Simulation summary

In3TeS3 (I-43m) was studied in DFT-r2SCAN, where its magnetic moment per formula unit equals 0.00 μB.
Within PBE+D3, spinel cadmium ferrite (Fd-3m) (remark: in its own antiferromagnetic order) is found to have a net magnetisation per formula unit of 0.00 μ_B.
BaOsFeO6 (P-31m) was studied in DFT-HSE06 (remark: another spin order may be lower), where its magnetic moment equals 3.15 μB/formula unit.
B20 RuGe was studied in DFT-r2SCAN, where its net magnetic moment equals 0.00 μB per formula unit.
LuOBr (Pmmn) was studied in r2SCAN+rVV10, where its total spin moment equals 0.00 μB per formula unit.
Within DFT-r2SCAN, CuGdSb2 (P4/nmm) is found to have a net magnetisation per formula unit of 0.00 μ_B.
Within DFT-r2SCAN, HgPtPd4Se (P4/mmm) is found to have a magnetic moment of 0.00 μB per formula unit.
SiTeS (Pnnn) was studied in r2SCAN+D4, where its net magnetic moment equals 0.00 μB per formula unit.